Computed values

We ran r2SCAN with HSE06 band edges on Si_Al in AgAlGe2O6 (C2/c) (chemical potential limit: equilibrium with host decomposition phases) (remark: further charges may be stable) and found that its charge-state -1 formation energy (EF at the VB maximum) is 5.08 eV.

When Hf3Ni12Sn (P4/mmm) is calculated with r²SCAN, the real relative permittivity (n² − k²) at 633 nm is 0.18 and the imaginary part of the relative permittivity at 633 nm is 34.

We ran GGA-PBEsol on Ca5Ga2P4 (Cmce) (8 GPa) and found that its mean atomic volume is 22.1 A^3/atom.

When Ga4Al2BP7 (R3m) is calculated with GFN1-xTB (tight binding), the mean atomic volume is 20.7 A^3/atom.